First-principles data

tetragonal CaPt₂SnV (I-4m2, no. 119) | DFT (PBEsol) | volume of the conventional unit cell: 196.0 Å³ | number of formula units Z: 2
tetragonal B₂CrIr₅Mg₂ (P4/mbm, no. 127) | DFT (PBE) | volume of the unit cell: 261.6 Å³ | number of atoms in the cell: 20
VPd9Zn2 (P4/mmm) | DFT (r2SCAN) | volume of the conventional unit cell (12 atoms): 174.0 Å³
α-sodium trioxovanadate(V) (C2/c, no. 15) | MACE-MPA-0 (machine-learned potential) | unit cell volume: 612.3 Å³ | number of formula units Z: 8
tetragonal Co₃Mo (P4/mmm, no. 123) | vdW-DF2 | volume of the conventional unit cell (8 atoms): 102.5 Å³
MgHg2Cd8TcS12 (P1) | r²SCAN+rVV10 | conventional cell volume: 595.4 Å³ | number of formula units Z: 1
trirutile zinc tantalate | revPBE | volume of the conventional unit cell (18 atoms): 216.5 Å³ | volume per atom: 12.03 Å³
Hg4SeTe3 (Fmm2) | r²SCAN+D3(BJ) | unit cell volume: 1070 Å³ | number of formula units Z: 4